First-principles data

Calculations on Cs3LiU2Se6 (C2/m) with r2SCAN+rVV10 yield a spin polarisation of current of 100 %.